DFT results

Formula & Space group & Method & Result \\
\hline
CaCu$_2$Sn$_2$ & C2/m & PET-MAD-S 1.6 (machine-learned potential) & unit cell volume 211.2 Å³; number of atoms in the cell 10 \\
O$_3$SeZn & Pbca & r2SCANh & unit cell volume (40 atoms) 537.2 Å³ \\
GeNi$_2$Sb & P$\bar{6}$m2 & LDA & unit cell volume (Z = 1) 59.60 Å³ \\
ZrHfO4 & P21 & r2SCAN & volume of the conventional unit cell 139.2 Å³; number of formula units Z 2 \\
CuFe$_3$O$_6$ & C2 & r2SCAN & cell volume V 422.0 Å³; number of formula units Z 4; volume per atom 10.55 Å³ \\
NiSi$_2$Zr$_2$ & Immm & BEEF-vdW & unit cell volume 161.3 Å³; number of formula units Z 2; volume per atom 16.13 Å³ \\
CdCs$_2$F$_5$InO & I4mm & r2SCAN+rVV10 & conventional cell volume (20 atoms) 342.0 Å³; volume per atom 17.10 Å³ \\
Ti5Co3Al2 & P4/mmm & PET-OMat-S (machine-learned potential) & volume of the conventional unit cell 144.6 Å³; number of formula units Z 1; volume per atom 14.46 Å³ \\